DFT results

melt-quenched amorphous (Al2O3)0.279(HfO2)0.529(La2O3)0.191 | r2SCAN+rVV10 (remark: a learned potential made the glass) | vibrational entropy S_vib at 300 K 2.36 k_B per atom | zero-point vibrational energy 71.2 meV per atom
MgIrSi in Pnma | DFT-r2SCAN | energy above the convex hull 0.0 meV per atom | atomisation energy per atom 5.26 eV per atom | DOS at E_F 0.35 per eV per atom | band value of the electronic specific heat coefficient 2.46 mJ/(mol K²) | crystallographic density D_x 8.81 g/cm3 | spin-orbit-corrected formation energy per atom -0.745 eV per atom
IrRhSc4 in C2/c | DFT-r2SCAN | energy above the convex hull 78 meV per atom | atomisation energy per atom 5.53 eV per atom | DOS at E_F 0.87 per eV per atom | band value of the electronic specific heat coefficient 12.24 mJ/(mol K²) | crystallographic density D_x 6.40 g/cm3 | spin-orbit-corrected formation energy per atom -0.747 eV per atom
PdCrSnO6 in P42nm | DFT-r2SCAN | isochoric molar heat capacity at 50 K 14.4 J/(mol K) | isochoric molar heat capacity at 100 K 54.9 J/(mol K) | isochoric molar heat capacity at 200 K 123.3 J/(mol K) | isochoric molar heat capacity at 298 K 162.9 J/(mol K) | isochoric molar heat capacity at 600 K 205.2 J/(mol K) | isochoric molar heat capacity at 1000 K 216.9 J/(mol K)
PtFeCaSi2 in I-4m2 | PBEsol+DMFT | electronic heat capacity coefficient 6.060 mJ/(mol K²)
Nb4ZrC4 in I4/m | PBEsol+DMFT | electronic heat capacity coefficient 10.521 mJ/(mol K²)
Cd2GeP4 in Pnma | DFT-r2SCAN | isochoric molar heat capacity at 50 K 46.9 J/(mol K) | isochoric molar heat capacity at 100 K 90.3 J/(mol K) | isochoric molar heat capacity at 200 K 137.9 J/(mol K) | isochoric molar heat capacity at 298 K 155.4 J/(mol K) | isochoric molar heat capacity at 600 K 169.4 J/(mol K) | isochoric molar heat capacity at 1000 K 172.9 J/(mol K)
Al3TaTi2 in Cmmm, uniaxial strain ∥ [100]: -1.2% | PBEsol+DMFT | electronic heat capacity coefficient 10.380 mJ/(mol K²)
PdAl with Au substituted for 4 of the 12 Pd atoms and Sb for 4 of the 12 Al atoms | DFT-r2SCAN (remark: it fails the test of stability) | ΔV/V on formation from the elements -5.49 % | formation energy -0.511 eV/atom | E_hull (compound itself excluded from the hull) 0.12 eV/atom
RuAg2O4 in C2/m | DFT-r2SCAN | energy above the convex hull 20 meV per atom | atomisation energy per atom 3.94 eV per atom | DOS at E_F 0.25 per eV per atom | band value of the electronic specific heat coefficient 4.06 mJ/(mol K²) | crystallographic density D_x 7.16 g/cm3
Al8Y3Sr in R3m | DFT-r2SCAN | energy above the convex hull 31 meV per atom | atomisation energy per atom 4.05 eV per atom | DOS at E_F 0.65 per eV per atom | band value of the electronic specific heat coefficient 18.4 mJ/(mol K²) | crystallographic density D_x 3.78 g/cm3
plutonium (Pu) in P63/mmc | DFT-r2SCAN | energy above the convex hull 55 meV per atom | atomisation energy per atom 3.21 eV per atom | DOS at E_F 2.16 per eV per atom | band value of the electronic specific heat coefficient 5.10 mJ/(mol K²) | crystallographic density D_x 15.97 g/cm3 | spin-orbit-corrected formation energy per atom 0.047 eV per atom; vs observed: Pu (P21/m): cohesive energy = 347 kJ/mol (0 K), Sommerfeld coefficient = 16 mJ/(mol K²); Pu (α, monoclinic, P21/m): density = 19.84 g/cm³
RhEu2H7 in C2/c | DFT-r2SCAN | energy above the convex hull 0.0 meV per atom | atomisation energy per atom 3.23 eV per atom | DOS at E_F 0.11 per eV per atom | band value of the electronic specific heat coefficient 2.5 mJ/(mol K²) | crystallographic density D_x 6.15 g/cm3
ScK2Te3O12 in R-3m | DFT-r2SCAN | energy above the convex hull 38 meV per atom | atomisation energy per atom 4.18 eV per atom | DOS at E_F 0.30 per eV per atom | band value of the electronic specific heat coefficient 12.6 mJ/(mol K²) | crystallographic density D_x 4.29 g/cm3 | spin-orbit-corrected formation energy per atom -1.573 eV per atom
CeB2C in R-3m | DFT-r2SCAN | S_vib(50 K) 3.6 J/(mol K) | S_vib(100 K) 14.8 J/(mol K) | S_vib(200 K) 39.6 J/(mol K) | S_vib(298 K) 62.8 J/(mol K) | S_vib(600 K) 116.4 J/(mol K) | S_vib(1000 K) 163.2 J/(mol K)
B2 RuSc | DFT-PBEsol | linear CTE α_avg (300 K) 8.842 ×10⁻⁶ K⁻¹ | mean Gruneisen parameter ⟨γ⟩ (300 K) 1.655 | C_P(T = 300 K) 48.56 J/(mol K) | S at 298.15 K 63.44 J/(mol K)